Computed values

crystal & space group & system & functional & remark & transition level above valence band (+2/0) [eV] & transition level below conduction band (+2/0) [eV] & transition level above valence band (0/-2) [eV] & transition level below conduction band (0/-2) [eV] \\
\hline
orthorhombic BaPdS2 & Cmcm & palladium vacancy (V_Pd) & r2SCAN+rVV10 with HSE06 band edges & further charges may be stable & 0.38 & 0.81 & 0.84 & 0.35 \\